r2SCAN meta-GGA predicts that La2Mg4NiPt (Amm2) has a B0 of 59 GPa.